Computed values

## GaHf2Si (space group #11)
DFT-r2SCAN results
real part of the dielectric function at 633 nm: 7.0
imaginary relative permittivity (2nk) at 633 nm: 19

## Nb8C3N2 (space group #12)
DFT-r2SCAN results
real part of the dielectric function at 633 nm: 4.7
imaginary relative permittivity (2nk) at 633 nm: 22

## GaHfCu2 (space group #194)
DFT-r2SCAN results
real part of the dielectric function at 633 nm: 15
imaginary relative permittivity (2nk) at 633 nm: 21

## Co13Nd3B2 (space group #191)
DFT-r2SCAN results
real part of the dielectric function at 633 nm: -4.7
imaginary relative permittivity (2nk) at 633 nm: 22

## Zr5Sb3P (space group #193)
DFT-r2SCAN results
real part of the dielectric function at 633 nm: -1.9
imaginary relative permittivity (2nk) at 633 nm: 21

## Pd2Si (space group #62)
DFT-r2SCAN results
real part of the dielectric function at 633 nm: 3.7
imaginary relative permittivity (2nk) at 633 nm: 24

## Mn3V3Si2 (space group #155)
DFT-r2SCAN results
real part of the dielectric function at 633 nm: 7.1
imaginary relative permittivity (2nk) at 633 nm: 32

## La2CaN (space group #166)
r²SCAN+rVV10 results
real part of the dielectric function at 633 nm: -4.5
imaginary relative permittivity (2nk) at 633 nm: 6.6

## Ba2Au2Zn15 (space group R-3m)
DFT-r2SCAN results
real part of the dielectric function at 633 nm: -13
imaginary relative permittivity (2nk) at 633 nm: 26

## Y6CuAg5 (space group Immm)
DFT-r2SCAN results
real part of the dielectric function at 633 nm: -3.5
imaginary relative permittivity (2nk) at 633 nm: 6.1

## Sr2Ir3PdGa4 (space group P-4m2)
DFT-r2SCAN results
real part of the dielectric function at 633 nm: -6.1
imaginary relative permittivity (2nk) at 633 nm: 22

## Al12Pt6Ca (space group #166)
DFT-r2SCAN results
real part of the dielectric function at 633 nm: 11
imaginary relative permittivity (2nk) at 633 nm: 27